compound, space group, method, result
D022 VPt3, No. 139, DFT-LDA, unit cell volume (8 atoms) 113.0 Å³
h-boron nitride, -, DFT-LDA, unit cell volume 34.65 Å³; number of formula units Z 2
Rb2SnCl6, P-3m1, r²SCAN+rVV10, unit cell volume (Z = 1) 250.1 Å³; volume per atom 27.79 Å³
Nb4VGe3, No. 140, r²SCAN, unit cell volume (Z = 4) 513.3 Å³
LaMgAl, No. 189, r²SCAN, unit cell volume 241.8 Å³; number of atoms in the cell 9
Li6FeCl8, No. 139, r²SCAN+U, unit cell volume 539.7 Å³; number of formula units Z 2
rubidium hexafluoroantimonate, No. 225, r²SCAN, unit cell volume 827.2 Å³; number of formula units Z 4
Ti6RhGa, No. 123, r²SCAN, unit cell volume (8 atoms) 128.7 Å³
ZrNi4Cu, No. 216, r²SCAN, unit cell volume (Z = 4) 296.4 Å³
ZrHf3N4, C2/m, GGA-PBE, unit cell volume (16 atoms) 186.7 Å³
anatase titanium(IV) oxide, -, GFN1-xTB (tight binding), unit cell volume 122.1 Å³; number of formula units Z 4; volume per atom 10.17 Å³
AlSi2AsTe6, No. 146, r²SCAN, "unit cell volume (hexagonal axes, Z = 3) 921.0 Å³; volume per atom 30.70 Å³"